Calculated properties

Tl2Pb2FeO6 [#139] by PET-OMat-S (machine-learned potential) (remark: doubtful: it relaxed to a cell whose proportions differ from the given one's by over 8%) -> cell volume (Z = 2) 341.4 Å³